DFT results

BaOP<sub>2</sub>Ti<sub>2</sub> (space group P4/mmm, No. 123) by r2SCAN -> DOS at the Fermi level 0.22 per eV per atom